Calculated properties

| compound | symmetry | case | theory | calculated smallest direct gap [eV] |
|---|---|---|---|---|
| Pb2TeBr2 | R-3m | - | r2SCAN+rVV10+SOC | 1.178 |
| trigonal Cd5MgSe4Te2 | P3m1 | under uniaxial strain of +1.6% in the [11-20] direction | PBE0 | 1.671 |